Simulation summary

Crystal; Space group; Functional; Result
Al5Cu2NiCoRu; No. 38; SevenNet-l3i5 (machine-learned potential); "cell volume 254.3 Å³; number of atoms in the cell 20"
Ba4LiZn; P4/mmm; PET-OMat-S (machine-learned potential); unit cell volume (Z = 1) 277.7 Å³
SrHfPd2; P4/mmm; r²SCAN; cell volume V (Z = 1) 86.76 Å³
In2BiAs; P-4m2; r2SCAN+rVV10; "volume of the conventional unit cell 130.9 Å³; number of formula units Z 1"
CdMgO2; No. 123; GGA-PBEsol; "volume of the conventional unit cell 46.36 Å³; number of formula units Z 1"
BSeCl; No. 38; r2SCAN+rVV10; "unit-cell volume 144.2 Å³; number of formula units Z 2"
Ru2GeSi; Fm-3m; r²SCAN; "volume of the conventional unit cell 208.0 Å³; number of formula units Z 4"
Sn2Pt2Y; No. 139; PET-OMat-S (machine-learned potential); "unit-cell volume 226.4 Å³; number of formula units Z 2"
fluorite-type nickel disilicide; -; GGA-PBEsol; "unit cell volume 156.4 Å³; number of atoms in the cell 12"
AlZnNaS3; No. 9; r²SCAN; "cell volume V 525.8 Å³; number of atoms in the cell 24"
NaCaSbO3; P63; GGA-PBE; unit cell volume (Z = 2) 194.2 Å³
Nb3Si5As; No. 5; r2SCAN+SOC; "volume of the unit cell (18 atoms) 266.8 Å³; volume per atom 14.82 Å³"
GaInY2S6; No. 187; r²SCAN; "unit cell volume 237.4 Å³; number of atoms in the cell 10"
BiRbFr2F6; No. 225; HSE12; "cell volume V 977.0 Å³; number of atoms in the cell 40"
SiSn; No. 225; GGA-PBE; "conventional cell volume 180.6 Å³; number of formula units Z 4; volume per atom 22.58 Å³"
In5Au3Cu3Pd; No. 156; LDA; "cell volume V 223.8 Å³; number of atoms in the cell 12; volume per atom 18.65 Å³"